First-principles data

## Cl1 K1 O3 in Pnma, No. 62
SevenNet-0 (machine-learned potential) results
unit cell volume: 370.8 Å³
number of formula units Z: 4

## Bi1 Co1 Rh1 in I-4m2, No. 119
r2SCAN+rVV10 results
volume of the conventional unit cell (6 atoms): 115.0 Å³